Computed values

We ran r2SCAN+rVV10 on HgSe₄W₂ (space group P-3m1, #164) and found that its magnetic moment is 0.00 μB/formula unit.